Q: What does r2SCAN+U+rVV10 give for Cu(NH3)2Cl2 (space group Cmcm)?
A: The occupation n_3d per Cu atom is 9.3, the occupied Cu 3d band centre relative to the VBM is -3.23 eV, the occupation n_2p per N atom is 4.3, the occupied N 2p band centre relative to the VBM is -5.65 eV, the occupation n_1s per H atom is 0.4 and the occupied H 1s band centre relative to the VBM is -6.75 eV.

Task: estimate the r2SCAN meta-GGA result for La2IrPt3As4 (space group #115).
Answer: DOS at EF with SOC 0.31 per eV per atom

Q: What does r2SCAN meta-GGA give for RhPTe (space group #61) (at 600 K)?
A: The median phonon mean free path for heat conduction is 52 nm, the median phonon group velocity (heat-carrying modes) is 2.8 km/s and the median heat-carrier lifetime is 18 ps.

Task: estimate the r2SCAN meta-GGA result for HfZr4N (space group #15).
Answer: DOS at EF with SOC 0.62 per eV per atom and cohesive energy per atom with spin-orbit coupling (SOC) 6.20 eV per atom

Task: estimate the r2SCAN meta-GGA result for Mn3Co2 (space group #213).
Answer: B0 118 GPa

Task: estimate the r2SCAN meta-GGA result for Tl2Pb2NpO6 (space group #12).
Answer: energy above the convex hull 68 meV atom⁻¹, cohesive energy 4.58 eV per atom, calculated density 8.63 g/cm^3 and spin-orbit-corrected formation energy per atom -1.681 eV per atom

Q: What does r2SCAN meta-GGA give for La2H5 (space group I41/amd)?
A: The ⟨V_Bader⟩(La) is 21.6 Å^3 and the ⟨V_Bader⟩(H) is 9.1 Å^3.

Task: estimate the r2SCAN+rVV10 result for NH4Eu(SO4)2 (space group #14).
Answer: calculated density 3.66 g/cm^3

Q: What does r2SCAN+SOC give for LaMgPd2Zn (space group #119)?
A: The D(E) averaged from about 0.2 eV below to about 0.2 eV above EF is 0.467 states/eV per atom.

Q: What does DFT (PBEsol) give for LaCoAl (space group #12)?
A: The electrical resistivity at 300 K is 54 μΩ-cm.

Q: What does r2SCAN meta-GGA give for Ba3TiO5 (space group #140) (remark: has imaginary modes; without LO-TO splitting)?
A: The top zone-centre optical mode is 771 cm⁻¹.

Task: estimate the DFT-LDA result for C3IN (space group #11).
Answer: volume 19 Å3/atom

Q: What does r2SCAN meta-GGA give for BaAlSi4O3N5 (space group Cmc21) (at 600 K)?
A: The κph ∥ a is 2.9 W m-1 K-1, the LTC along the b-axis is 1.6 W m-1 K-1 and the c-axis lattice thermal conductivity is 2.0 W m-1 K-1.

Q: What does r2SCAN meta-GGA give for MoCr4 (space group #87)?
A: The maximum local spin magnetic moment μ_spin within a sphere is 2.32 Bohr magnetons and the total energy of the lowest non-AM ordering minus that of the lowest AM ordering is -325 meV per magnetic atom.

Task: estimate the r2SCAN meta-GGA result for Na2CrNpO6 (space group P21/c).
Answer: dNN(Cr–O) 1.88 Å, dNN(Np–O) 2.01 Å and dNN(Na–O) 2.36 Å

Task: estimate the r2SCAN+rVV10 result for Ba2ZnBiAs (space group #11).
Answer: bulk modulus divided by modulus of rigidity 1.86, vl 2.98 km/s, shear wave velocity 1.67 km/s, average speed of sound 1.86 km/s, Debye temperature (ΘD) 168 K and minimum phonon thermal conductivity 0.33 W m-1 K-1